Simulation summary

We ran DFT-r2SCAN on monoclinic NiPtAu2Sn6 (P2_1/c) and found that its Ni–Sn nearest-neighbor distance is 2.55 Å, its Pt–Sn nearest-neighbor distance is 2.69 Å and its Au–Sn nearest-neighbor distance is 2.72 Å.